DFT results

compound & space group & method & width of the clear window above the lowest plasmon [eV] & width of the hyperbolic range of photon energy [eV] & chroma C* & lightness L* & redness a* & yellowness b* \\
\hline
PrThPd6 & Fm-3m & r2SCAN & 0.47 & 0.00 & 3 & 77 & 2 & -3 \\
AlZr6N8 & P3m1 & r2SCAN & 0.00 & 0.66 & 28 & 59 & 21 & 19 \\